{"compound": "fergusonite samarium niobate", "method": "SevenNet-l3i5+D3(BJ) (machine-learned potential)", "volume of the unit cell (Z = 4) [Å³]": 314.1}
{"compound": "CoRhGe2", "space_group": "P21/m", "method": "r2SCAN", "volume of the unit cell [Å³]": 113.2, "number of formula units Z": 2}
{"compound": "fcc iridium", "space_group": "Fm-3m", "method": "r2SCAN", "volume of the unit cell (4 atoms) [Å³]": 56.80, "volume per atom [Å³]": 14.20}
{"compound": "Bi7CoSc", "space_group": "P3m1", "method": "r²SCAN+rVV10", "volume of the unit cell [Å³]": 2182, "number of atoms in the cell": 72}
{"compound": "HgCs2S2O6", "space_group": "R-3m", "method": "MACE-MPA-0+D3(BJ) (machine-learned potential)", "volume of the unit cell (hexagonal axes) [Å³]": 616.7, "number of atoms in the cell": 33}
{"compound": "SrBaTeS", "space_group": "R3m", "method": "HSE06+D3", "volume of the unit cell (hexagonal axes) [Å³]": 398.0, "number of atoms in the cell": 12}
{"compound": "GaLi2GeO3N", "space_group": "P21", "method": "HSE06", "volume of the unit cell (16 atoms) [Å³]": 173.8}
{"compound": "Al8Au3", "space_group": "Cmmm", "method": "r2SCAN", "volume of the unit cell [Å³]": 392.5, "number of atoms in the cell": 22, "volume per atom [Å³]": 17.84}